DFT results

compound	space group	functional	γ [mJ/(mol K²)]
V3CP	Cmcm	PBEsol+DMFT	11.465